Simulation summary

Q: What does r²SCAN with HSE06's shift give for non-crystalline hafnium aluminum zirconium oxynitride (Al/(Hf+Al+Zr) = 0.23, Zr/(Hf+Al+Zr) = 0.22, N/(N+O) = 0.1) (remark: a learned potential made the glass)?
A: The theoretical Tauc band gap is 4.515 eV and the index of refraction at 633 nm is 2.110.

Task: estimate the r²SCAN with HSE06's shift result for amorphous Zr74Hf20Ba6 oxide (remark: a learned potential made the glass).
Answer: theoretical Tauc band gap 5.182 eV and index of refraction at 633 nm 2.127

Task: estimate the r²SCAN with HSE06's shift result for non-crystalline HfZrOx (Hf:Zr = 82:18) (remark: a learned potential made the glass).
Answer: theoretical Tauc band gap 5.258 eV and index of refraction at 633 nm 2.121

Q: What does r²SCAN with HSE06's shift give for amorphous Ta53Ti28Nb11Si8 oxide (remark: a learned potential made the glass)?
A: The theoretical Tauc band gap is 4.241 eV and the index of refraction at 633 nm is 2.143.

Task: estimate the r²SCAN with HSE06's shift result for amorphous Si93Y7 oxide (remark: a learned potential made the glass).
Answer: theoretical Tauc band gap 6.723 eV and index of refraction at 633 nm 1.486

Q: What does r²SCAN with HSE06's shift give for non-crystalline Sn0.68In0.15Ge0.12Si0.05O1.925 (remark: a learned potential made the glass)?
A: The theoretical Tauc band gap is 2.489 eV and the index of refraction at 633 nm is 2.028.

Q: What does r²SCAN with HSE06's shift give for non-crystalline Ti0.46Ta0.32Nb0.22O2.27 (remark: a learned potential made the glass)?
A: The theoretical Tauc band gap is 4.122 eV and the index of refraction at 633 nm is 2.263.

Task: estimate the r²SCAN with HSE06's shift result for non-crystalline Hf0.37Zr0.37Ta0.26O2.13 (remark: a learned potential made the glass).
Answer: theoretical Tauc band gap 4.95 eV and index of refraction at 633 nm 2.147